First-principles data

Q: What does GGA-PBEsol give for Sc2O3 (R3m)?
A: The unit cell volume (hexagonal axes) is 181.0 Å³, the number of formula units Z is 3 and the volume per atom is 12.07 Å³.